Calculated properties

Compound	Symmetry	Case	Method	Remark	Result
tetragonal rutile SnO2	-	O vacancy	DFT-HSE06	-	total magnetic moment in charge state +2 0 μB; total magnetic moment in charge state +1 1 μB; total magnetic moment in charge state 0 0 μB
α-quartz SiO2	-	complex of Mg incorporated on the Si sublattice and a H interstitial defect	DFT-HSE06	the host may rearrange around Mg_Si–H_i(+2)	total magnetic moment in charge state +2 1 μB
alpha-Al2O3	#167	H interstitial defect	DFT-HSE06	-	total magnetic moment in charge state +1 0 μB; total magnetic moment in charge state -1 0 μB
InGaZnO4	P2/m	Zn on Ga's site next to a vacancy of Ga, an ordered alloy	DFT-HSE06	the host may rearrange around Zn_Ga–v_Ga(0)	total magnetic moment in charge state 0 2 μB
ferroelectric orthorhombic HfO2	-	complex of F incorporated on the O sublattice and a Hf vacancy	DFT-HSE06	the host may rearrange around F_O–v_Hf(0); F_O–v_Hf can rearrange into a lower defect	total magnetic moment in charge state 0 1 μB
zinc-blende GaAs	F-43m	Zn on Ga's site next to a vacancy of Ga	DFT-HSE06	Zn_Ga–v_Ga can rearrange into a lower defect	total magnetic moment in charge state -3 1 μB; total magnetic moment in charge state -4 0 μB
hexagonal La2O3	P-3m1	Hf on La's site next to Si on La's site	DFT-HSE06	Hf_La–Si_La(-2) has rearranged away from the named sites; the host may rearrange around Hf_La–Si_La(-2)	total magnetic moment in charge state -2 2 μB
cubic BN	#216	boron–nitrogen divacancy	DFT-HSE06	-	total magnetic moment in charge state +2 2 μB; total magnetic moment in charge state +1 1 μB; total magnetic moment in charge state 0 0 μB; total magnetic moment in charge state -1 1 μB; total magnetic moment in charge state -2 0 μB
wurtzite ZnO	P63mc	Al on Zn's site next to Al on Zn's site	DFT-HSE06	-	total magnetic moment in charge state +2 0 μB
Si	-	complex of a Sn substitutional and a Cl interstitial defect	DFT-HSE06	-	total magnetic moment in charge state 0 1 μB
GaP	-	complex of Zn incorporated on the Ga sublattice and Zn incorporated on the Ga sublattice	DFT-HSE06	-	total magnetic moment in charge state 0 0 μB; total magnetic moment in charge state -1 1 μB; total magnetic moment in charge state -2 0 μB
cubic CaF2	#225	complex of a H interstitial defect and a H interstitial defect	DFT-HSE06	-	total magnetic moment in charge state +2 0 μB; total magnetic moment in charge state 0 0 μB; total magnetic moment in charge state -2 0 μB